When Mn2NiPt6 (space group Fmmm) is calculated with r²SCAN (remark: metallic, and in good metals electrons carry most of the heat), the ratio of bulk modulus to shear modulus is 2.47, the longitudinal elastic wave velocity (v<sub>l</sub>) is 4.42 km/s, the v<sub>t</sub> is 2.27 km/s, the average sound velocity is 2.54 km/s, the Debye temp. is 310 K and the minimum lattice thermal conductivity is 0.84 W/mK.